Zn<sub>2</sub>InPN<sub>4</sub> (Pmn2<sub>1</sub>) by r2SCAN → hole effective mass in the Fröhlich model 1.4 m_e, Fröhlich-model mass m* of conduction electrons 0.27 m_e
β-strontium cyanamide (R-3m) by r2SCAN → hole effective mass in the Fröhlich model 1.2 m_e, Fröhlich-model mass m* of conduction electrons 0.58 m_e
AgCuCdSiS4 (I-4) by r2SCAN → hole effective mass in the Fröhlich model 0.93 m_e, Fröhlich-model mass m* of conduction electrons 0.21 m_e
Na<sub>3</sub>In(PO<sub>4</sub>)<sub>2</sub> (C2/m) by r2SCAN → hole effective mass in the Fröhlich model 2.3 m_e, Fröhlich-model mass m* of conduction electrons 0.54 m_e
MgSiAsP (Cc) by r2SCAN → hole effective mass in the Fröhlich model 0.39 m_e, Fröhlich-model mass m* of conduction electrons 0.35 m_e
Sn<sub>2</sub>OF<sub>5</sub> (C2/m) by r2SCAN → hole effective mass in the Fröhlich model 2.5 m_e, Fröhlich-model mass m* of conduction electrons 0.50 m_e